Simulation summary

| Crystal | Theory | Remark | Vibrational thermal conductivity at 300 K [W/(m K)] |
|---|---|---|---|
| amorphous Fe0.58B0.26Zr0.11Mo0.05 alloy | r²SCAN | a learned potential made the glass; this method failed its lab check | 0.74 |
| a-Co0.58B0.24Si0.18 | r²SCAN | a learned potential made the glass; this method failed its lab check | 0.87 |
| amorphous Fe0.62B0.21Ga0.17 alloy | r²SCAN | a learned potential made the glass; this method failed its lab check | 0.79 |
| amorphous Fe62B17Co14Ni7 | r²SCAN | a learned potential made the glass; this method failed its lab check | 0.95 |